1. Pt4PdNi in Cmmm: MACE-MPA-0 (machine-learned potential) volume of the conventional unit cell (Z = 2) 182.8 Å³, volume per atom 15.23 Å³
2. germanium antimonide in #53: N12 cell volume 366.2 Å³, number of formula units Z 8
3. GaNiO₃ in #146: r2SCAN+U conventional cell volume (hexagonal axes, 30 atoms) 281.4 Å³
4. SnTiS₃ in #62: DFT (PBEsol) conventional cell volume 410.2 Å³, number of formula units Z 4
5. Fe₅Ho₄Si₃ in #99: DFT (PBE) unit-cell volume (12 atoms) 210.5 Å³
6. NbVC₂ in #166: DFT (PBEsol) volume of the unit cell (hexagonal axes, 12 atoms) 119.1 Å³
7. Ni₁₃Li₁₁O₃₂ in #155: DFT (r2SCAN) volume of the unit cell (hexagonal axes, 168 atoms) 1519 Å³
8. Lu6NiIn2 in P-62m: DFT (PBEsol) cell volume V (Z = 1) 217.9 Å³, volume per atom 24.21 Å³
9. SnSrSe₂ in #166: r2SCAN+rVV10 cell volume V (hexagonal axes, Z = 3) 348.8 Å³
10. InLa₃Cd₂ in #123: r2SCAN+rVV10 volume of the unit cell 180.3 Å³, number of formula units Z 1, volume per atom 30.05 Å³
11. Cs4HF3 in Pm-3m: DFT (PBEsol) volume of the unit cell 216.3 Å³, number of atoms in the cell 8, volume per atom 27.03 Å³
12. Mn₃Zn₂O₈ in #212: hybrid DFT (HSE06) cell volume 547.0 Å³, number of formula units Z 4
13. NpMgLi₃O₆ in #5: DFT (r2SCAN) volume of the conventional unit cell (22 atoms) 231.0 Å³
14. Cd₄YPO₄ in #123: CHGNet 0.3.0 (machine-learned potential) cell volume V 167.7 Å³, number of formula units Z 1
15. Ga₄InPAs₄ in #44: DFT (r2SCAN) volume of the unit cell 465.8 Å³, number of formula units Z 2
16. InHgPTe in #160: r2SCAN+rVV10 unit cell volume (hexagonal axes, 12 atoms) 355.3 Å³
17. NaTeO2Cl in P21/m: hybrid DFT (HSE06) unit-cell volume 186.2 Å³, number of atoms in the cell 10
18. Fe2CoMn3 in P2/m: DFT (r2SCAN) (remark: not the ground state; doubtful) unit-cell volume (6 atoms) 60.87 Å³, volume per atom 10.15 Å³
19. NbTa₂Si₆ in #21: DFT (LDA) cell volume (18 atoms) 255.1 Å³
20. dicalcium ferrite in #123: r2SCAN+U cell volume V (Z = 1) 108.5 Å³
21. MnCoAl in P4/nmm: DFT (PBEsol) cell volume V (6 atoms) 67.48 Å³, volume per atom 11.25 Å³
22. ZrSSe in #156: rev-vdW-DF2 unit cell volume 72.00 Å³, number of atoms in the cell 3, volume per atom 24.00 Å³
23. barium pyrophosphate in #12: r2SCAN+D3(BJ) unit cell volume (Z = 2) 362.3 Å³, volume per atom 16.47 Å³
24. Be₂ZnMgS₄ in #82: hybrid DFT (HSE06) conventional cell volume 279.5 Å³, number of formula units Z 2
25. PbCdS₂ in #115: DFT (r2SCAN) conventional cell volume (4 atoms) 121.1 Å³, volume per atom 30.27 Å³
26. ZnCdS₂ in #160: Stillinger-Weber (force field) cell volume V (hexagonal axes) 265.9 Å³, number of formula units Z 3, volume per atom 22.16 Å³
27. zircon-type dysprosium vanadate: HSE06+D3 unit-cell volume 310.6 Å³, number of atoms in the cell 24
28. Zr₈Si₃Ge in #89: DFT (r2SCAN) unit-cell volume 234.8 Å³, number of formula units Z 1
29. Rb3As2Br6Cl3 in P-3m1: r2SCAN+rVV10 volume of the conventional unit cell (14 atoms) 426.7 Å³
30. rock-salt hafnium nitride in #225: MS2 unit-cell volume 91.66 Å³, number of formula units Z 4, volume per atom 11.46 Å³
31. Zn₄CdS₂Te₃ in #160: DFT (PBEsol) volume of the unit cell (hexagonal axes, 30 atoms) 763.6 Å³, volume per atom 25.45 Å³
32. MoW₄Ta in #35: EAM (force field) volume of the conventional unit cell 193.4 Å³, number of atoms in the cell 12